DFT results

Ti6VGa (space group Amm2)
functional: DFT (r2SCAN)
total magnetic moment per formula unit: 0.00 μB

H4CoO2BrCl (space group Cm)
functional: MS2
remark: another spin order may be lower
total magnetic moment per formula unit: 3.00 μB

Gd3NiAg2 intermetallic (space group P4/mmm)
functional: DFT (r2SCAN)
remark: another spin order may be lower
total magnetic moment per formula unit: 22.47 μB

Rb2Fe2O3 (space group Pnma)
functional: DFT (r2SCAN)
total magnetic moment per formula unit: 0.00 μB

zirconium technetium hydride Zr2TcH6 (space group I4/mmm)
functional: DFT (r2SCAN)
total magnetic moment per formula unit: 0.00 μB

lanthanum molybdenum oxide LaMoO4 (space group I41/amd)
functional: hybrid DFT (HSE06)
remark: another spin order may be lower
total magnetic moment per formula unit: 1.00 μB

Cs2MgBr2Cl2 (space group Pnma)
functional: HSEsol
total magnetic moment per formula unit: 0.00 μB

Hf2TiSeS5 (space group R-3m)
functional: DFT (r2SCAN)
total magnetic moment per formula unit: 0.00 μB